{"formula": "tetragonal GaCuGeTe₄", "sg": "#82", "xc": "r2SCAN+rVV10", "conventional cell volume [Å³]": 406.4, "number of formula units Z": 2}
{"formula": "KSnIO6", "sg": "P312", "xc": "HSE06", "volume of the unit cell [Å³]": 145.4, "number of formula units Z": 1}
{"formula": "cubic YCl", "sg": "#216", "xc": "rev-vdW-DF2", "volume of the conventional unit cell (Z = 4) [Å³]": 235.2}
{"formula": "Li2RaSiSe4", "sg": "I-42m", "xc": "PET-MAD-S 1.6 (machine-learned potential)", "cell volume (Z = 2) [Å³]": 427.5}
{"formula": "GaSiCN", "sg": "Pmc21", "xc": "r²SCAN", "unit-cell volume [Å³]": 85.84, "number of formula units Z": 2, "volume per atom [Å³]": 10.73}
{"formula": "CdPo", "sg": "F-43m", "xc": "r2SCAN+rVV10", "cell volume V [Å³]": 301.6, "number of atoms in the cell": 8, "volume per atom [Å³]": 37.70}
{"formula": "monoclinic MoTa₅", "sg": "#10", "xc": "r2SCAN+D3(BJ)-ATM+SOC", "conventional cell volume [Å³]": 104.7, "number of formula units Z": 1}
{"formula": "orthorhombic Sn₂ZnBa", "sg": "#63", "xc": "PBEsol", "unit cell volume (Z = 4) [Å³]": 448.4}
{"formula": "zinc-blende CdS", "sg": "#216", "xc": "AM05", "unit-cell volume [Å³]": 200.7, "number of atoms in the cell": 8, "volume per atom [Å³]": 25.09}
{"formula": "rhombohedral MgSrS₂O₈", "sg": "#148", "xc": "HISS", "conventional cell volume (hexagonal axes) [Å³]": 423.9, "number of formula units Z": 3}
{"formula": "orthorhombic AlGaCaSe₄", "sg": "#63", "xc": "TM", "unit cell volume (Z = 4) [Å³]": 728.3}
{"formula": "LaCuO3", "sg": "P4/mbm", "xc": "r²SCAN", "unit cell volume [Å³]": 114.2, "number of atoms in the cell": 10}
{"formula": "cubic TaCrPb₂O₆", "sg": "#225", "xc": "r2SCAN+U", "unit cell volume (40 atoms) [Å³]": 501.6, "volume per atom [Å³]": 12.54}
{"formula": "tetragonal Sn₄PtNi₃Sr₂", "sg": "#115", "xc": "r²SCAN", "cell volume [Å³]": 213.1, "number of atoms in the cell": 10}
{"formula": "hexagonal Zn₂SSe", "sg": "#186", "xc": "Stillinger-Weber (force field)", "volume of the conventional unit cell [Å³]": 171.4, "number of atoms in the cell": 8}
{"formula": "tetragonal TiZrSr₂O₆", "sg": "#99", "xc": "SevenNet-l3i5 (machine-learned potential)", "unit-cell volume [Å³]": 137.0, "number of atoms in the cell": 10}
{"formula": "orthorhombic YbKPS₄", "sg": "#62", "xc": "r2SCAN+rVV10", "unit-cell volume [Å³]": 672.3, "number of formula units Z": 4, "volume per atom [Å³]": 24.01}
{"formula": "tetragonal GaNi₄Pt₄", "sg": "#139", "xc": "PET-OMat-S (machine-learned potential)", "volume of the conventional unit cell [Å³]": 240.0, "number of formula units Z": 2}
{"formula": "rhombohedral Mo₂Ta₂C₃", "sg": "#160", "xc": "PET-MAD-S 1.6 (machine-learned potential)", "volume of the unit cell (hexagonal axes, Z = 3) [Å³]": 245.8}
{"formula": "ZnCd3Se4", "sg": "P-43m", "xc": "PET-OMAD-S (machine-learned potential)", "volume of the conventional unit cell [Å³]": 212.8, "number of formula units Z": 1}
{"formula": "orthorhombic HfLu₄Ge₂O₁₂", "sg": "#59", "xc": "HSE06", "cell volume V (Z = 2) [Å³]": 445.7}
{"formula": "monoclinic Sc₃InO₆", "sg": "#8", "xc": "PBE", "volume of the conventional unit cell (20 atoms) [Å³]": 273.0, "volume per atom [Å³]": 13.65}
{"formula": "tetragonal Ga₂Hf₃", "sg": "#127", "xc": "LDA", "volume of the unit cell [Å³]": 181.1, "number of atoms in the cell": 10}
{"formula": "cubic SnCuMg", "sg": "#216", "xc": "PBEsol", "cell volume V [Å³]": 233.2, "number of formula units Z": 4}